ordered Cs₀.₅K₀.₅InPb in P4mm by DFT-PBEsol → lowest zone-center optical phonon frequency (negative if imaginary) 29.07 1/cm
ZnSbSe₂I in C2/m, at the lattice parameters of CdSbSe₂I by DFT-HSE06 → calculated E_g^dir 1.929 eV